* film of F-43m GaAs(110) on Fm-3m HgF2(110): r2SCAN+rVV10 work of interfacial separation 1.97 J/m^2, shortest distance across the interface 1.83 Å
* film of Cmcm BaPd(111) on Pm-3m NbRh3(100): r2SCAN+rVV10 work of interfacial separation 2.31 J/m^2, shortest distance across the interface 2.58 Å, ΔΦ (film relative to the substrate) -1.91 eV
* film of Fm-3m PbSe(100) on P6_3/mmc Sc2O2S(0001): r2SCAN+rVV10 work of interfacial separation 0.45 J/m^2, shortest distance across the interface 2.80 Å, interface dipole Δ -0.07 eV
* Immm Nb3B4(011) on P63/mmc Sr(0001): r2SCAN+rVV10 work of interfacial separation 2.56 J/m^2, shortest distance across the interface 2.64 Å, ΔΦ (film relative to the substrate) 2.70 eV